First-principles data

HSE06 fit to orders, Monte Carlo predicts that TlFeTe2 (#43) (transition: Néel) has a Néel temperature TN from a fit to HSE06 energies of magnetic orderings of 766 K.